Calculated properties

## Na2K4AsP (#187)
PBEsol results
unit-cell volume (8 atoms): 246.0 Å³
volume per atom: 30.75 Å³

## CrIn2Te6 (#1)
r²SCAN+rVV10 results
conventional cell volume: 592.4 Å³
number of atoms in the cell: 18

## Sr4Pd4Au4As4BiSb3 (#107)
HSE06 results
unit cell volume: 924.7 Å³
number of atoms in the cell: 40
volume per atom: 23.12 Å³

## Hf4TeS3H4Br4 (R3m)
HSE06+D3 results
unit cell volume (hexagonal axes): 903.6 Å³
number of formula units Z: 3

## PbSnMg2PAs3 (#1)
LAK results
volume of the conventional unit cell (Z = 1): 229.3 Å³
volume per atom: 28.67 Å³

## MnGeTeO6 (#150)
r²SCAN+U+rVV10 results
volume of the conventional unit cell (27 atoms): 292.1 Å³
volume per atom: 10.82 Å³

## ZnBa (#221)
rSCAN results
unit-cell volume: 68.54 Å³
number of atoms in the cell: 2

## ZrB8 (#2)
r2SCAN results
unit-cell volume: 298.4 Å³
number of atoms in the cell: 36
volume per atom: 8.290 Å³

## Sn7Ge2Si7 (P3m1)
MACE-MPA-0 (machine-learned potential) results
conventional cell volume: 430.9 Å³
number of formula units Z: 1

## Ga3CaBa3 (#194)
r2SCAN results
conventional cell volume: 474.2 Å³
number of atoms in the cell: 14

## AlIn3N4 (#166)
r2SCAN results
unit cell volume (hexagonal axes, 24 atoms): 276.5 Å³

## InAu3 (#221)
HSE06 results
conventional cell volume (4 atoms): 73.72 Å³

## TaV5W2 (I4/mmm)
PBEsol results
conventional cell volume (Z = 2): 227.1 Å³

## thallium(I) telluride (#164)
PET-OMAD-S (machine-learned potential) results
cell volume V: 100.5 Å³
number of atoms in the cell: 3

## BiAsTe3 (#12)
r²SCAN+D4+SOC results
unit cell volume: 646.9 Å³
number of atoms in the cell: 20

## hafnium molybdate (#164)
r²SCAN+rVV10 results
remark: doubtful: it relaxed to a cell whose proportions differ from the given one's by over 8%
cell volume: 165.5 Å³
number of atoms in the cell: 11